| Crystal | Space group | Case | Method | Remark | Result |
|---|---|---|---|---|---|
| ordered InAs0.2Sb0.8 | R3m | - | r2SCAN meta-GGA | - | cell volume per atom 33.9 Å³ per atom |
| Bi3EuO4Cl3 | I4mm | 151Eu Mössbauer resonance | r²SCAN+rVV10 | - | chemical isomer shift of europium with respect to EuF3 -8.1 mm/s |
| C18H8Se4 | P21/c | - | DSH | - | calculated energy band gap 3.39 eV |
| ScPt5B | P4/mmm | - | r2SCAN meta-GGA | - | L* (CIELAB colour) 78; redness (a*) -1; CIELAB b* -1; CIELAB chroma 2 |
| Ba3Cr2ZrO9 | C2 | - | r²SCAN+U | - | net magnetic moment μ 0.00 Bohr magnetons per atom |
| Cd3Se2Te | Imm2 | - | r2SCAN meta-GGA | - | density 5.585 g/cm3; avg. NN distance rNN 2.685 angstrom; unit cell dimension a 4.443 angstrom; cell length b 13.32 angstrom; c-axis length 6.258 angstrom; average Cd-site bond length (4 nearest neighbors) 2.719 angstrom |
| Ni2Sr3Ge4 | C2/m | - | r2SCAN meta-GGA | - | unscreened Drude plasma energy 3.63 eV; minimum principal-axis bare plasma energy ħω_p,min 0.97 eV; lowest plasmon frequency 12.96 eV; Q_LSP (−ε′/ε″) at 633 nm 0.03; fraction of incident sunlight absorbed by an opaque specimen 51 % |
| 1:2 ordered perovskite barium magnesium niobate | - | antisite magnesium on the barium sublattice (Mg_Ba), 2d (1/3, 2/3, z) with z = 0.33, growth limit where the defect's ΔHf is lowest | r²SCAN with HSE06 band edges | further charges may be stable | defect formation energy ΔHD,q (q = 0, EF = EV) 1.96 eV |
| γ-GaSe | R3m | I on Se's site, site 3a at 0 0 0.29 | HSE06 hybrid DFT | further charges may be stable | ε(+1/-1) − Ev 1.39 eV; Ec − ε(+1/-1) 0.44 eV |
| ordered SrTe0.25Se0.75 | R-3m | - | PET-OMat-S+D3(BJ) (machine-learned potential) | without LO-TO splitting | highest Γ-point phonon frequency 186 cm⁻¹ |
| La3BeAlS7 | P63 | Si on Al's site | r²SCAN with HSE06 band edges | further charges may be stable | ε(+1/-1) − Ev 1.74 eV; Ec − ε(+1/-1) 1.27 eV |
| C4H16ClN8NpO6 | C2/c | - | r²SCAN+rVV10 | - | formation energy relative to the convex hull 26 meV/atom; atomisation energy per atom 4.46 eV per atom; density 2.62 g/cm3; formation energy with SOC -0.852 eV per atom |